{"compound": "PtSi2Y", "space_group": "Immm", "method": "r2SCAN", "conventional cell volume (Z = 8) [Å³]": 575.4}
{"compound": "F5HgK2", "space_group": "P4/mmm", "method": "PBEsol", "cell volume V (Z = 1) [Å³]": 156.5}
{"compound": "IrZn4C3", "space_group": "Pc", "method": "r2SCAN", "volume of the conventional unit cell (Z = 8) [Å³]": 800.0}
{"compound": "RuSiY2", "space_group": "Amm2", "method": "PBEsol", "unit cell volume (8 atoms) [Å³]": 169.5, "volume per atom [Å³]": 21.18}
{"compound": "AgGaSc", "space_group": "P-6m2", "method": "r2SCAN", "unit cell volume [Å³]": 55.22, "number of atoms in the cell": 3}
{"compound": "Be7Cd24Se32Sn", "space_group": "P-43m", "method": "r2SCAN+rVV10", "unit cell volume [Å³]": 1645, "number of atoms in the cell": 64, "volume per atom [Å³]": 25.70}
{"compound": "2H-LiS2Ta", "space_group": "P63/mmc", "method": "PBEsol", "unit cell volume (Z = 2) [Å³]": 122.2}
{"compound": "tetragonal C2Sr", "space_group": "I4/mmm", "method": "optB88-vdW", "volume of the conventional unit cell (6 atoms) [Å³]": 114.5}
{"compound": "Ir4RhV5", "space_group": "P4/mmm", "method": "r2SCAN", "unit-cell volume [Å³]": 136.8, "number of atoms in the cell": 10}
{"compound": "Au2C2Mg", "space_group": "P-3m1", "method": "revPBE", "unit cell volume (5 atoms) [Å³]": 74.01, "volume per atom [Å³]": 14.80}
{"compound": "clinoenstatite-type GeMgO3", "method": "PBEsol", "unit cell volume [Å³]": 436.1, "number of formula units Z": 8, "volume per atom [Å³]": 10.90}
{"compound": "CoInSb", "space_group": "F-43m", "method": "SevenNet-0 (machine-learned potential)", "volume of the unit cell (12 atoms) [Å³]": 239.9}
{"compound": "Co2FePd", "space_group": "P4/nmm", "method": "LDA", "volume of the conventional unit cell (Z = 2) [Å³]": 91.51}
{"compound": "AsCs2K2Mg4Sb3", "space_group": "I4mm", "method": "PBEsol", "unit cell volume [Å³]": 781.1, "number of formula units Z": 2}
{"compound": "K2O7S2", "space_group": "C2/c", "method": "r2SCAN", "cell volume V (Z = 4) [Å³]": 654.3, "volume per atom [Å³]": 14.87}
{"compound": "CuO20V8", "space_group": "Amm2", "method": "r2SCAN", "unit cell volume [Å³]": 726.7, "number of formula units Z": 2, "volume per atom [Å³]": 12.53}
{"compound": "cubic pyrochlore Ca2Nb2O7", "method": "r2SCAN+rVV10", "unit cell volume (Z = 8) [Å³]": 1127}
{"compound": "Ga2Pb7", "space_group": "P-31m", "method": "LAK", "unit cell volume [Å³]": 291.8, "number of formula units Z": 1}
{"compound": "BrClIn2", "space_group": "Pm", "method": "TM", "cell volume V [Å³]": 116.0, "number of formula units Z": 1}
{"compound": "Ge2NiPd", "space_group": "Pmn21", "method": "r2SCAN", "conventional cell volume (8 atoms) [Å³]": 118.4}
{"compound": "rock-salt SrSe", "space_group": "Fm-3m", "method": "r2SCAN", "unit cell volume [Å³]": 247.4, "number of atoms in the cell": 8}
{"compound": "PtPd3", "space_group": "I4/mmm", "method": "r2SCAN", "cell volume [Å³]": 119.8, "number of formula units Z": 2}
{"compound": "CsK3", "space_group": "Fm-3m", "method": "PET-OMAD-S (machine-learned potential)", "volume of the unit cell [Å³]": 1267, "number of formula units Z": 4}
{"compound": "In3O6Sc", "space_group": "R3", "method": "PW91", "conventional cell volume (hexagonal axes) [Å³]": 384.2, "number of formula units Z": 3, "volume per atom [Å³]": 12.81}
{"compound": "BaFeLaO6Ta", "space_group": "I-4", "method": "PET-OMat-S (machine-learned potential)", "unit cell volume [Å³]": 274.5, "number of atoms in the cell": 20}
{"compound": "LaNSbZn", "space_group": "R3m", "method": "HSEsol+SOC", "volume of the conventional unit cell (hexagonal axes, Z = 3) [Å³]": 269.3}
{"compound": "BaPbSe2", "space_group": "P4/mmm", "method": "PBEsol", "unit cell volume (4 atoms) [Å³]": 127.8, "volume per atom [Å³]": 31.96}
{"compound": "CoCu5", "space_group": "Cmmm", "method": "r2SCAN", "volume of the conventional unit cell (12 atoms) [Å³]": 138.0}
{"compound": "Pb2S3TeZn2", "space_group": "R3m", "method": "HSE06", "cell volume (hexagonal axes, 24 atoms) [Å³]": 679.6}
{"compound": "Hg2Zn2O2(SO4)2·H2O", "space_group": "Pbcm", "method": "r2SCAN", "volume of the unit cell [Å³]": 895.3, "number of atoms in the cell": 76}
{"compound": "AgAu7CoCu2O2", "space_group": "R3m", "method": "r2SCAN+rVV10", "unit cell volume (hexagonal axes) [Å³]": 565.9, "number of formula units Z": 3, "volume per atom [Å³]": 14.51}
{"compound": "Ga3Mn11SnTa", "space_group": "Pm-3m", "method": "r2SCAN", "unit cell volume (16 atoms) [Å³]": 243.2}